Calculated properties

According to r2SCAN+rVV10, triclinic C<sub>30</sub>H<sub>22</sub> [P-1] has a shear modulus μ of 4.1 GPa, a Young's modulus of 10.9 GPa, a negative ratio of transverse to axial strain of 0.33, a density of 1.32 g/cm³, a bulk modulus −V(∂P/∂V) of 10.2 GPa and a universal anisotropy index A^U of 2.0.
At the r2SCAN+rVV10 level, orthorhombic LiBaHoTe<sub>3</sub> [Cmcm] shows an effective electron mass in the a direction of 0.26 m0, a m<sub>e</sub>* along b of 0.55 m0 and a m<sub>e</sub>* along c of 0.74 m0.
According to HSE06+D3, Hf2Sn2S5Se3 [P3m1] has a cell parameter a of 3.683 angstrom, a lattice constant c of 24.69 angstrom, a density of 5.678 g/cm³ and a mean nearest-neighbor separation of 2.580 angstrom.
At the r2SCAN+U level, SrCaMnNbO6 [I-4m2, tetragonal] shows a Bader volume averaged over Sr sites of 15.9 Å³, a Bader volume averaged over Ca sites of 12.9 Å³, a Bader volume averaged over Mn sites of 7.3 Å³, a Bader volume averaged over Nb sites of 8.5 Å³ and a Bader volume averaged over O sites of 13.1 Å³.
According to HSE06, the LiEu4(CN2)3I3 (10-10) surface [P63/mmc, hexagonal] (terminated by Eu over EuN4, from the bulk band edges) has a surface EA of -0.4 eV.
At the r²SCAN level, trigonal ZrTiInN [P-3m1] shows a shear modulus μ of 94 GPa and a Young's modulus of 232 GPa.
At the r²SCAN level, monoclinic Sr<sub>3</sub>Ag<sub>2</sub>Zn<sub>2</sub> [C2/m] shows a compression modulus of 32 GPa.
At the MACE-MPA-0 (machine-learned potential) level, MnSnF6 [P-1] (on the lattice of CuSnF6) (remark: doubtful) shows a lowest zone-center optical phonon frequency (negative if imaginary) of 109.4 cm-1.
At the r²SCAN level, CsAsF4 [P21] shows a max. EO coefficient r<sub>ij</sub> of 1.04 pm/V, a largest EO figure of merit n³r of 3.24 pm/V and a maximum electro-optic figure of merit n³r/ε (ε along the field) of 0.68 pm/V.
According to r²SCAN, cubic V<sub>6</sub>IrGe [Pm-3] has a 400–700 nm absorption cross section per volume of a sphere in water in the small-particle limit of 10 μm²/μm³ and a 700–1350 nm absorption cross section per volume of a sphere in water in the small-particle limit of 2.6 μm²/μm³.
According to r²SCAN, trigonal RbNaBiF<sub>6</sub> [P-31c] has a 4p orbital population per Rb atom (occupied states) of 6.0, a rubidium 4p band centre (filled states only, valence band top at zero) of -8.42 eV, a 6s orbital population per Bi atom (occupied states) of 1.5, a bismuth 6s band centre (filled states only, valence band top at zero) of -8.15 eV, a 6p orbital population per Bi atom (occupied states) of 0.9 and a bismuth 6p band centre (filled states only, valence band top at zero) of -4.82 eV.
According to r2SCAN+D3(BJ), rhombohedral KRhSe<sub>2</sub> (11-20) [R3m] (thickness t = 9.6 Å) has a surface ionization potential (IP) of 3.7 eV.
At the r²SCAN level, Mn3Ni4Al [I4/mmm] shows a wavelength of the dip in reflectivity of 420 nm and a reflectance at the dip of 39 %.
At the r2SCAN shifted to the HSE06 gap level, triclinic BaWN<sub>3</sub> [P1] shows a calculated excess of the optical onset over the energy gap of 0.46 eV, a direct optical absorption onset E<sub>onset</sub> at 10 μm⁻¹ of 2.76 eV, a direct optical absorption coefficient α at λ = 589 nm of 0.00 per μm and a η<sub>max</sub> of an ideal 0.5 μm thick solar cell (direct transitions only) of 8.7 %.
According to r²SCAN, cubic MgCu<sub>2</sub>Ga [Fm-3m] has an imaginary dielectric function ε<sub>2</sub> (interband only) at 0.5 eV of 34, an imaginary dielectric function ε<sub>2</sub> (interband only) at 0.75 eV of 14, an imaginary dielectric function ε<sub>2</sub> (interband only) at 1 eV of 3.3, an imaginary dielectric function ε<sub>2</sub> (interband only) at 1.25 eV of 1.9, an imaginary dielectric function ε<sub>2</sub> (interband only) at 1.5 eV of 3.1 and an imaginary dielectric function ε<sub>2</sub> (interband only) at 2 eV of 17.
According to r²SCAN, orthorhombic CaYPdAu [Amm2] has a bulk resistivity times mean free path along the axis where the product is largest of 21.8 ×10⁻¹⁶ Ω m².